Formula; Symmetry; Functional; Calculated band gap in mTASK [eV]
Ba2Be2SbAs3; Imm2; mTASK; 0.00